| crystal | space group | theory | result |
|---|---|---|---|
| CaRuCuSi2 | No. 119 | DFT-r2SCAN | bulk modulus B0 116 GPa |
| RbCuBr2F | P21/m | r2SCAN+U+rVV10 | occupation n_2p per F atom 5.7; fluorine 2p band centre (filled states only, valence band top at zero) -3.09 eV |
| ZrTi2O | No. 65 | r2SCAN, harmonic | r2SCAN wavenumber of the lowest Γ-point optical phonon (negative when imaginary) 177 cm⁻¹; highest Γ-point phonon frequency without LO-TO splitting (r2SCAN) 530 cm⁻¹; softest cell-doubling zone-boundary phonon in r2SCAN (imaginary frequencies given as negative) 104 cm⁻¹; r2SCAN most negative phonon frequency (0 if no imaginary modes) 0 cm⁻¹; maximum phonon frequency (r2SCAN) 543 cm⁻¹; ⟨ωph⟩ (r2SCAN) 274 cm⁻¹ |
| ordered BeSe0.5S0.5 | No. 115 | DFT-r2SCAN | computed Eg^dir 3.23 eV |